{"compound": "ZnPd2Ni", "space_group": "P4/mmm, #123", "system": "u: 5.0, double counting: fixed, bands: r2scan, kelvin: 600", "method": "r²SCAN+DMFT at 600 K with U = 5 eV and a fixed double counting, paramagnetic", "energy gap from paramagnetic DMFT [eV]": 0.0, "largest persistent on-site moment along one axis in the paramagnetic DMFT solution [Bohr magnetons]": 0.35, "highest DMFT-calculated instantaneous local moment along the quantization axis [Bohr magnetons]": 1.00}
{"compound": "AgCu3", "space_group": "Cmmm, #65", "method": "r2SCAN", "imaginary dielectric function ε2 (interband only) at 3 eV": 6.1, "imaginary dielectric function ε2 (interband only) at 5 eV": 5.1}
{"compound": "RbBa2PuO6", "space_group": "P21/c", "method": "HSE06", "calculated Eg [eV]": 3.4}
{"compound": "D03 Fe3Ge", "method": "HISS", "remark": "doubtful: the run may have ended in a false, metastable or unconverged electronic or spin state", "lowest optical phonon frequency at Γ (imaginary shown as negative) [cm^-1]": 163.8}
{"compound": "Co3Ca2P", "space_group": "R-3m, #166", "method": "PBEsol", "average DOS within approximately ±0.2 eV of the Fermi level [states/eV per atom]": 0.987, "spin polarisation of the electronic states near the Fermi level [%]": -44.33, "largest local magnetic moment (spin contribution) [Bohr magnetons]": 0.456}
{"compound": "Zr4RhCu", "space_group": "Cmmm", "method": "rev-vdW-DF2", "average DOS within approximately ±0.2 eV of the Fermi level [states/eV per atom]": 0.574}
{"compound": "ordered Si0.5Ge0.5", "space_group": "P-6m2, #187", "system": "under 3 GPa pressure", "method": "LDA", "calculated minimum direct band gap [eV]": 0.561}
{"compound": "Y2PtGeSi", "space_group": "C2/m", "method": "r2SCAN", "dNN(Pt–Si) [Å]": 2.46, "smallest germanium–germanium separation d_min [Å]": 2.62, "dNN(Y–Pt) [Å]": 2.97, "dNN(Y–Ge) [Å]": 2.98}